First-principles data

monoclinic PtSc$_{2}$Si in P2$_{1}$/m, monoclinic by DFT (r2SCAN) => shear modulus of elasticity 54.8 GPa, elastic modulus 142 GPa, Poisson ratio 0.29, density ρ 6.93 g/cc, bulk modulus of elasticity 109 GPa, universal anisotropy 1.0